DFT results

Task: estimate the r2SCAN result for ZrTiMoIr (F-43m, cubic) (remark: metallic, and in good metals electrons carry most of the heat).
Answer: electronic thermal conductivity from the Wiedemann–Franz law at 300 K 31 W/(m K), bulk modulus divided by modulus of rigidity 2.38, longitudinal speed of sound 5.40 km s⁻¹, shear wave velocity 2.80 km s⁻¹, average acoustic velocity 3.13 km s⁻¹, Debye temperature 367 K and κ_min 0.94 W/(m K)